Calculated properties

With r2SCAN+rVV10, we obtain for SrAlSiH (P3m1) a cell volume (Z = 1) of 75.76 Å³.

Calculations on tetradymite-type Bi2Te2Se with GFN1-xTB (tight binding) yield a unit cell volume (hexagonal axes) of 426.7 Å³, a number of atoms in the cell of 15 and a volume per atom of 28.45 Å³.

With PET-OMat-S (machine-learned potential), we obtain for WMgSr2O6 (Fm-3m) a unit cell volume of 516.8 Å³ and a number of atoms in the cell of 40.

Calculations on La2C3 (C2/m) with r2SCAN+rVV10 yield a cell volume (Z = 2) of 166.9 Å³.

With PET-OMAD-S (machine-learned potential), we obtain for CsCl-type RuSi (Pm-3m) a unit cell volume (Z = 1) of 24.61 Å³.

Calculations on ZnNi (P-6m2) with MACE-MPA-0 (machine-learned potential) yield a unit cell volume (2 atoms) of 24.39 Å³.

With DFT (r2SCAN), we obtain for YbGa2Al2 (I4/mmm) a cell volume V (Z = 2) of 191.4 Å³ and a volume per atom of 19.14 Å³.

Calculations on IrBO3 (R-3c) with PET-OMat-S (machine-learned potential) yield a conventional cell volume (hexagonal axes, 30 atoms) of 283.4 Å³.

Calculations on HfZn7 (Fm-3m) with r2SCAN+SOC yield a unit-cell volume (32 atoms) of 499.5 Å³.

With DFT (r2SCAN), we obtain for Y3Co3Cu (Cmcm) a unit cell volume of 524.4 Å³ and a number of formula units Z of 4.

With PET-OMat-S (machine-learned potential), we obtain for Ir3TaO8 (Cmmm) a unit cell volume (24 atoms) of 271.4 Å³ and a volume per atom of 11.31 Å³.

With DFT (LDA), we obtain for Ti2Si3C3Sn2 (R3m) a unit cell volume (hexagonal axes, 30 atoms) of 447.2 Å³ and a volume per atom of 14.91 Å³.

Calculations on Cu2Si3P5 (I-4m2) with DFT (r2SCAN) yield a unit cell volume of 356.0 Å³ and a number of atoms in the cell of 20.

Calculations on Ir3TiY2Si4 (P-4m2) with DFT (r2SCAN) yield a volume of the conventional unit cell (Z = 1) of 170.6 Å³.

Calculations on BaNd2Sc2O7 (P42/mnm) with DFT (r2SCAN) yield a conventional cell volume (48 atoms) of 685.0 Å³.

With HISS, we obtain for Al7Ir (Cmmm) a volume of the unit cell (Z = 2) of 239.6 Å³.